DFT results

| Compound | Symmetry | Method | Result |
|---|---|---|---|
| cubic Si$_4$Ge$_3$C | P$\bar{4}$3m | DFT-PBE | volume of the unit cell (Z = 1) 147.5 Å³ |
| triclinic C$_{12}$H$_{10}$Cl$_2$CdN$_2$O$_4$ | P$\bar{1}$ | rVV10 | volume of the unit cell (31 atoms) 339.6 Å³ |
| orthorhombic CoMn$_5$ | Cmmm | DFT-r2SCAN | volume of the unit cell (12 atoms) 163.1 Å³ |
| Mo5Si | Cmmm | PET-OMat-S (machine-learned potential) | volume of the unit cell 181.9 Å³; number of atoms in the cell 12 |
| tetragonal In$_4$NiPa$_2$Te$_2$ | I$\bar{4}$m2 | DFT-r2SCAN | volume of the unit cell 456.5 Å³; number of formula units Z 2 |
| tetragonal MnKSe$_2$ | I$\bar{4}$m2 | DFT-r2SCAN | volume of the unit cell (Z = 2) 213.9 Å³ |
| NaCl-type CaSe | - | DFT-PBEsol | volume of the unit cell (8 atoms) 202.8 Å³ |
| Cd3MgSe2Te2 | P3m1 | DFT-PBE | volume of the unit cell 258.2 Å³; number of atoms in the cell 8 |
| monoclinic InNiF$_6$ | P2/c | r2SCAN+U | volume of the unit cell 198.4 Å³; number of atoms in the cell 16 |
| orthorhombic BaO$_2$ | Pnma | SevenNet-0+D3(BJ) (machine-learned potential) | volume of the unit cell (Z = 4) 205.2 Å³ |
| monoclinic ordered IrNiGe$_{0.5}$Si$_{1.5}$ | Pm | PW91 | volume of the unit cell (8 atoms) 112.6 Å³; volume per atom 14.08 Å³ |
| CaZn | Pm-3m | PET-OMAD-S (machine-learned potential) | volume of the unit cell 47.06 Å³; number of atoms in the cell 2 |